Simulation summary

TaCu2Al in P4/mmm was studied in LDA, where its volume of the conventional unit cell equals 54.12 Å³ and its number of atoms in the cell equals 4.